First-principles data

Boltzmann equation in r2SCAN+rVV10 gives MgZn2S3 (I-4m2) (temperature: 300) a mean lattice thermal conductivity in r2SCAN with dispersion forces at 300 K of 16.8 W/(m K), a lattice thermal conductivity in its worst direction at 300 K by the Boltzmann equation in r2SCAN of 12.90 W/(m K), a ratio of the best direction's lattice thermal conductivity to the worst's at 300 K by the Boltzmann equation in r2SCAN of 1.46, a mean width of the phonons, as a share of their frequency, at 300 K by the Boltzmann equation in r2SCAN of 1.17 % and a share of the lattice thermal conductivity that is tunnelling between modes at 300 K by the Boltzmann equation in r2SCAN of 0.91 %.